{"compound": "YGaF6", "space_group": "Fm-3m", "system": "(110) surface, ending in 2 F over YGaF2", "method": "r2SCAN", "occupied surface-state energy relative to the VBM [eV]": 2.92, "unoccupied surface-state depth (E_c − E_ss) [eV]": 0.33, "mean of the two principal surface stresses (tension positive) [N/m]": -0.3}
{"compound": "PrSc3(BO3)4", "space_group": "C2/c", "system": "(10-2) surface, ending in half a plane of B4O12 over PrSc3", "method": "r2SCAN", "remark": "4f levels left out", "occupied surface-state energy relative to the VBM [eV]": 1.01, "unoccupied surface-state depth (E_c − E_ss) [eV]": 0.15, "mean of the two principal surface stresses (tension positive) [N/m]": 0.0}
{"compound": "Ba2LaTaO6", "space_group": "C2/m", "system": "(111) surface, ending in O over O and O", "method": "r2SCAN", "occupied surface-state energy relative to the VBM [eV]": 0.17, "mean of the two principal surface stresses (tension positive) [N/m]": 0.2}
{"compound": "rock-salt CaO", "space_group": "Fm-3m", "system": "(100) surface, ending in CaO over CaO", "method": "r2SCAN", "occupied surface-state energy relative to the VBM [eV]": 0.14, "unoccupied surface-state depth (E_c − E_ss) [eV]": 0.57, "mean of the two principal surface stresses (tension positive) [N/m]": 2.0}
{"compound": "MgCrO4(011)", "space_group": "Cmcm, no. 63", "system": "terminated by 4 O over Cr", "method": "r2SCAN", "occupied surface-state energy relative to the VBM [eV]": 0.62, "mean of the two principal surface stresses (tension positive) [N/m]": 0.3}
{"compound": "dolerophanite (Cu2O(SO4))", "system": "(11-1) facet, terminated by half a plane of Cu over O, O, S and CuO2", "method": "r2SCAN", "occupied surface-state energy relative to the VBM [eV]": 0.23, "unoccupied surface-state depth (E_c − E_ss) [eV]": 0.45, "mean of the two principal surface stresses (tension positive) [N/m]": -0.1}
{"compound": "C10H13O11Pr(111)", "space_group": "P-1, no. 2", "system": "terminated by H over H2O", "method": "r2SCAN+rVV10", "remark": "4f levels left out", "occupied surface-state energy relative to the VBM [eV]": 0.12, "mean of the two principal surface stresses (tension positive) [N/m]": 0.2}
{"compound": "CsSnSe3(100)", "space_group": "P-1, no. 2", "system": "terminated by Se over CsSnSe", "method": "r2SCAN+rVV10", "occupied surface-state energy relative to the VBM [eV]": 0.14, "mean of the two principal surface stresses (tension positive) [N/m]": 0.2}
{"compound": "ordered Mg0.75Zn0.25O(010)", "space_group": "Cm, no. 8", "system": "terminated by Mg3ZnO4 over Mg3ZnO4", "method": "r2SCAN", "occupied surface-state energy relative to the VBM [eV]": 0.12, "mean of the two principal surface stresses (tension positive) [N/m]": -0.3}
{"compound": "NaH", "space_group": "Fm-3m", "system": "(110) surface, ending in half a plane of NaH over NaH", "method": "r2SCAN", "occupied surface-state energy relative to the VBM [eV]": 0.13, "mean of the two principal surface stresses (tension positive) [N/m]": 0.2}
{"compound": "BaF4", "space_group": "P21/m", "system": "(010) surface, ending in BaF4 over BaF4", "method": "r2SCAN", "occupied surface-state energy relative to the VBM [eV]": 0.42, "mean of the two principal surface stresses (tension positive) [N/m]": 0.7}
{"compound": "LaSi3N5(100)", "space_group": "P2_12_12_1, no. 19", "system": "terminated by La (out of La2Si6) over N (out of 3 N), N, 2 N (out of 3 N), N, LaSi6 (out of La2Si6) and N", "method": "r2SCAN", "occupied surface-state energy relative to the VBM [eV]": 0.22, "unoccupied surface-state depth (E_c − E_ss) [eV]": 0.76, "mean of the two principal surface stresses (tension positive) [N/m]": 0.7}
{"compound": "SrAg2NiF6(10-1)", "space_group": "P2_1/c, no. 14", "system": "terminated by F over F, F and Ag", "method": "r2SCAN+U", "occupied surface-state energy relative to the VBM [eV]": 0.14, "mean of the two principal surface stresses (tension positive) [N/m]": 0.9}
{"compound": "pyrochlore Y2Ti2O7(100)", "space_group": "Fd-3m, no. 227", "system": "terminated by half a plane of Y2Ti2 over O", "method": "r2SCAN", "occupied surface-state energy relative to the VBM [eV]": 0.42, "mean of the two principal surface stresses (tension positive) [N/m]": -1.3}
{"compound": "C24H28B2CaN16O2", "space_group": "P-1", "system": "(1-11) surface, ending in H (out of CH2) over CN (out of C2H2N), H, C2H2N, CH2 (out of C2H2N), H, C2N, H, CH (out of CH2) and HO", "method": "r2SCAN+rVV10", "occupied surface-state energy relative to the VBM [eV]": 0.83, "mean of the two principal surface stresses (tension positive) [N/m]": 0.0}
{"compound": "ATO-type AlPO4(02-21)", "system": "terminated by half a plane of O over O, half a plane of O and O", "method": "r2SCAN", "occupied surface-state energy relative to the VBM [eV]": 2.18, "unoccupied surface-state depth (E_c − E_ss) [eV]": 0.29, "mean of the two principal surface stresses (tension positive) [N/m]": 0.1}
{"compound": "K2VO2F3", "space_group": "Pnma", "system": "(100) surface, ending in 2 O over K, F, V and KF", "method": "r2SCAN", "occupied surface-state energy relative to the VBM [eV]": 0.50, "mean of the two principal surface stresses (tension positive) [N/m]": 0.1}
{"compound": "TaVO4(010)", "space_group": "P2/c, no. 13", "system": "terminated by 2 O over V", "method": "r2SCAN+U", "occupied surface-state energy relative to the VBM [eV]": 0.13, "mean of the two principal surface stresses (tension positive) [N/m]": 2.6}
{"compound": "Ba8V7O22(20-1)", "space_group": "C2/m, no. 12", "system": "terminated by 2 O (out of BaO2) over BaO, VO, Ba (out of BaO2) and O", "method": "r2SCAN+U", "occupied surface-state energy relative to the VBM [eV]": 0.18, "mean of the two principal surface stresses (tension positive) [N/m]": 0.1}